According to r²SCAN + spin-orbit coupling, Ge1 Rb2 Se3 (C2/m, #12) has a undoped conductivity over relaxation time (best conducting, 900 K) of 0.00016 ×10¹⁸ per Ω m s, a undoped conductivity over relaxation time (second, 900 K) of 7.6e-05 ×10¹⁸ per Ω m s and a undoped conductivity over relaxation time (third, 900 K) of 2.7e-05 ×10¹⁸ per Ω m s. At the PBEsol+SOC level, Co4 Sn1 U1 (F-43m, #216) shows a density of states within about 0.2 eV of the Fermi level of 1.222 states/eV per atom. At the r²SCAN level, Pt2 Sc5 (Ibam, #72) shows an interband ε2 (3 eV) of 9.9 and an interband ε2 (5 eV) of 11. According to r²SCAN, Ba3AgAu (Pnma) has a states at the Fermi level of 0.76 per eV per atom. At the r²SCAN level, B1 Ru6 Ta2 (Fm-3m, #225) shows a plasma frequency of 4.68 eV, a rms Fermi velocity of 4.30 ×10⁵ m/s and a resistivity times mean free path of 10.7 ×10⁻¹⁶ Ω m². At the r²SCAN+rVV10 level, C14H12Br2N2Pb (C2/c, #15) shows an electrons per atom (filled shells, Pb 6p) of 1.1, a band centre from the valence band top (filled shells, Pb 6p) of -2.25 eV, an electrons per atom (filled shells, C 2p) of 2.8, a band centre from the valence band top (filled shells, C 2p) of -5.20 eV, an electrons per atom (filled shells, Br 4p) of 5.5 and a band centre from the valence band top (filled shells, Br 4p) of -1.13 eV. According to r²SCAN+U, Mn2 O9 Sr3 W1 (P-3m1, #164) has a theoretical band gap of 0.00 eV. At the r²SCAN level, Zr3NiIrAuAl3 (P-6) shows a volume of 17.3 Å³/atom. According to r²SCAN, Ag1 Rh1 Sr1 (Imma, #74) has a width of hyperbolic range of 0.00 eV and a mean interband ε2 from 800 to 2500 nm of 31. At the AM05 level, Au1 Sb1 Sr1 (P-6m2, #187) shows a lowest optical phonon at the zone centre (negative if imaginary) of 28.17 cm⁻¹. According to r²SCAN, Cu7 Mg3 Zn2 (R-3m, #166) has a reflectance (450 nm) of 64 %, a reflectance (550 nm) of 72 %, a reflectance (633 nm) of 80 % and a reflectance (650 nm) of 81 %. At the r²SCAN+rVV10 level, La6Au2ON (P21/c) shows a quadrupole coupling size (N) of 0.227 MHz and a highest NQR line (N) of 0.225 MHz. According to r²SCAN, Al5 Ca4 (P63/mmc, #194) has a shear modulus of 27.3 GPa, a Young's modulus of 67.6 GPa, a Poisson ratio of 0.24, a density of 2.16 g/cm³, a hydrostatic bulk modulus of 43.2 GPa and a universal anisotropy index of 0.46. According to r²SCAN+U shifted to the HSE06 gap, Fe2 Mn3 Nb1 O24 P6 (P1, #1) has a refractive index at long wavelengths of 1.84, an electronic permittivity of 3.39, a refractive index at 589 nm of 1.93, a birefringence at long wavelengths of 0.133, a birefringence at 589 nm of 0.207 and an onset of direct absorption at 1 per μm of 2.34 eV. According to HSE06 + spin-orbit coupling, electrons in Ga2P3O9F3 (P63/m) has a Seebeck coefficient at 600 K (doping 1e+18 per cm³) of -504 μV/K, a Seebeck coefficient at 600 K (doping 1e+19 per cm³) of -308 μV/K and a Seebeck coefficient at 600 K (doping 1e+20 per cm³) of -132 μV/K. At the r²SCAN level, Al4 Co1 Pt1 Rh2 (R-3m, #166) shows a log moment slope with log volume of 1.15 and a hydrostatic bulk modulus of 196 GPa. According to r²SCAN+rVV10, C2 Sn1 V3 (P63/mmc, #194) has an energy of formation of -0.49 eV/atom. According to r²SCAN+rVV10, Au2 S4 Sc2 Sn1 (Amm2, #38) has an energy of formation of -1.27 eV/atom. At the r²SCAN+rVV10 level, S7 Sb1 Sc2 (C2, #5) shows a volume of 23.3 Å³/atom. According to r²SCAN, Al7 Ge4 La2 Ni1 (P-421m, #113) has an electrons per atom (filled shells, La 5d) of 2.2, a band centre from the Fermi level (filled shells, La 5d) of -2.89 eV, an electrons per atom (filled shells, La 4f) of 0.2, a band centre from the Fermi level (filled shells, La 4f) of -1.74 eV, an electrons per atom (filled shells, Ni 3d) of 8.9 and a band centre from the Fermi level (filled shells, Ni 3d) of -2.78 eV. At the BEEF-vdW level, Ag1 Co1 O6 Y2 (R-3, #148) (using the Y2CoCuO6 cell parameters) (remark: doubtful) shows a largest spin moment on one atom of 0.715 μB. At the r²SCAN with HSE06 band edges level, the F_O defect in Ca2 O8 Se3 (P-1, #2) (2i position, fractional coordinates 0.25, 0.07, 0.96) shows a unpaired electrons (charge +1) of 0.00, a unpaired electrons (charge 0) of 1 and a unpaired electrons (charge -1) of 0.00. According to r²SCAN, Ac1 C2 K1 N4 (I422, #97) has a field gradient Vzz (K) of 2.27 ×10²¹ V/m², a field gradient's asymmetry (K) of 0.00, a quadrupole coupling size (K) of 3.32 MHz, a highest NQR line (K) of 1.66 MHz, a field gradient Vzz (Ac) of 2.02 ×10²¹ V/m² and a field gradient's asymmetry (Ac) of 0.00. According to r²SCAN, Ga1 Mg1 Sc1 Zn1 (F-43m, #216) has a volume of 17.8 Å³/atom.